crystal	symmetry	theory	remark	result
monoclinic niobium(V) fluoride (NbF$_5$)	C2/m, monoclinic	r²SCAN+rVV10	-	unit cell volume 637.9 Å³; number of formula units Z 8
rhombohedral SrAg$_4$As$_2$	R$\bar{3}$m, rhombohedral	revPBE	-	volume of the conventional unit cell (hexagonal axes) 470.8 Å³; number of atoms in the cell 21; volume per atom 22.42 Å³
orthorhombic LaCrS$_3$	Pnma, orthorhombic	PBE	-	conventional cell volume 407.0 Å³; number of formula units Z 4; volume per atom 20.35 Å³
Li2AcV2O6	P4/mmm	r2SCAN	-	conventional cell volume (11 atoms) 120.0 Å³
orthorhombic BaAg$_6$Zn$_6$	Immm, orthorhombic	r2SCAN	-	volume of the conventional unit cell (26 atoms) 466.2 Å³
rhombohedral SrPdCu$_2$	R$\bar{3}$m, rhombohedral	PBEsol	-	unit cell volume (hexagonal axes) 240.4 Å³; number of atoms in the cell 12
triclinic Y$_3$CuO$_6$	P$\bar{1}$, triclinic	PBEsol	-	conventional cell volume (10 atoms) 126.4 Å³
cubic CuMn$_2$Se$_2$S$_2$	F$\bar{4}$3m, cubic	r2SCAN	-	unit cell volume 1055 Å³; number of atoms in the cell 56
rhombohedral Pd$_4$In$_3$	R$\bar{3}$, rhombohedral	r2SCAN	-	volume of the conventional unit cell (hexagonal axes, Z = 6) 719.9 Å³
Pd4NiPt	P1	EAM (force field)	-	unit cell volume 85.27 Å³; number of atoms in the cell 6
CdInPS	R3m	PBEsol	-	conventional cell volume (hexagonal axes) 301.6 Å³; number of atoms in the cell 12; volume per atom 25.13 Å³
orthorhombic RbFeHfF$_7$	Cmcm, orthorhombic	PBE+U	-	volume of the conventional unit cell (40 atoms) 612.8 Å³
hexagonal Hf$_3$Si$_3$N$_8$	P$\bar{6}$, hexagonal	PBE	-	volume of the conventional unit cell (Z = 1) 192.2 Å³
monoclinic Au$_2$CaSiSe$_2$Te$_2$	C2, monoclinic	PBEsol	doubtful: the cell's symmetry or starting geometry may have kept it from a lower structure	cell volume (Z = 2) 412.4 Å³
orthorhombic barium titanium trisulfide (BaTiS$_3$)	Amm2, orthorhombic	PBE	-	volume of the conventional unit cell 230.4 Å³; number of atoms in the cell 10
triclinic Rb$_2$PdAu$_2$(CN)$_4$	P$\bar{1}$, triclinic	r²SCANh	-	cell volume 276.5 Å³; number of atoms in the cell 13; volume per atom 21.27 Å³